Formula & Case & Functional & Median heat-carrier speed in the most thermally conductive direction [km s⁻¹] & Median lifetime of the phonons responsible for heat conduction along the easiest heat-flow direction [ps] \\
\hline
rosiaite-type O$_{6}$Sb$_{2}$Sr & at 300 K & r2SCAN & 2.3 & 14 \\